Calculated properties

trigonal GeSi₃ (space group P3m1, trigonal) ((0001) biaxial strain, ε = -2%) was studied in PBEsol, where its elastic stiffness c33 equals 215.7 GPa, its elastic stiffness c44 equals 45.67 GPa, its elastic strain energy equals 11.49 meV/atom, its mean in-plane stress (negative in compression) equals -4.599 GPa, its νH equals 0.249 and its longitudinal sound speed in the polycrystalline material equals 7.424 km s⁻¹.

trigonal AgScS₂ (space group P3̄m1, trigonal) was studied in r²SCAN+rVV10, where its magnetization M equals 0.00 Bohr magnetons per atom.

tetragonal GdCo₄ZnSi₃ (space group P4/mmm, tetragonal) was studied in r2SCAN, where its highest magnetic moment on any atom equals 7.07 μB, its μ0M equals 0.00 T, its absolute DOS spin polarization at EF equals 0.0 % and its ferromagnetic stabilization energy relative to the lowest competing magnetic order equals -13 meV per magnetic atom.

monoclinic mercurous sulphate (space group P2/c, monoclinic) was studied in HSE06+D3, where its calculated minimum direct energy gap equals 4.22 eV, its mass per unit volume equals 7.02 g/cm³ and its energy above the convex hull of competing phases equals -60 meV/atom.